DFT (r2SCAN) run on cubic Au3Y3Sb4 (space group I-43d, #220), (100)-oriented surface, outermost layer a half-occupied layer of Y2Au2, subsurface 2 Sb, from the bulk band edges finished: surface ionization potential (IP) = 4.63 eV
DFT (r2SCAN) run on monoclinic OsK2Br6 (space group C2/m, #12), (110)-oriented surface, t_film = 11.7 Å finished: surface ionization potential (IP) = 5.46 eV
hybrid DFT (HSE06) run on titanite-type AlCaSiO4F, (100)-oriented surface, outermost layer O, subsurface O and CaAlSiF, from the bulk band edges finished: surface ionization potential (IP) = 8.17 eV
hybrid DFT (HSE06) run on monoclinic Ca2SrBaTe4 (space group P2/m, #10), (31-1)-oriented surface, outermost layer BaCaTe2 (out of Ca2SrBaTe4), subsurface Ca2SrBaTe4, from the bulk band edges finished: surface ionization potential (IP) = 4.70 eV
hybrid DFT (HSE06) run on SrV(AsO4)2 (space group C2/m), (11-1) surface, ending in O over Sr, from the bulk band edges finished: surface ionization potential (IP) = 7.08 eV
r2SCAN+rVV10 run on monoclinic HgAg2GeTe2Se2 (space group C2, #5), (110)-oriented surface, outermost layer a half-occupied layer of Hg, subsurface Te, from the bulk band edges finished: surface ionization potential (IP) = 5.08 eV
HSE06+D3 run on LuOBr, sheet, two layers, turned 180°, Br over O finished: ionization potential (IP) = 7.98 eV
hybrid DFT (HSE06) run on triclinic Y11Gd5O24 (space group P1, #1), (01-1)-oriented surface, outermost layer Y3O3, subsurface GdO3, from the bulk band edges finished: surface ionization potential (IP) = 5.66 eV